RbBi(SeO4)2 (P-3) / DFT (r2SCAN) / ΔE_hull 25 meV/atom / crystal binding energy relative to isolated atoms 3.66 eV/atom / crystallographic density D_x 4.50 g/cm3 / formation energy with SOC -1.046 eV/atom
MnAsSe₄ (No. 12) / r2SCAN+rVV10 / first-neighbor distance r(Mn–Se) 2.46 Å / first-neighbor distance r(As–Se) 2.58 Å